First-principles data

Calculations on YTa3N6 (P2_1/m) (start: r²SCAN) with G0W0 from r2SCAN yield a lowest direct Eg^QP (G0W0 from r2SCAN) of 0.88 eV and a direct QP gap minus fundamental QP gap (G_0W_0 from r2SCAN) of 0.00 eV.